Computed values

According to r²SCAN+U, CdMn2SnO6 [R3] has a total spin moment (SOC included) of 8.00 μB per formula unit.
According to r²SCAN, Ca2MgSn2 intermetallic [P4/mbm, #127] has a total spin moment (SOC included) of 0.39 μB per formula unit.
According to r²SCAN, Sc2Bi intermetallic [P4/nmm, #129] has a total spin moment (SOC included) of 0.43 μB per formula unit.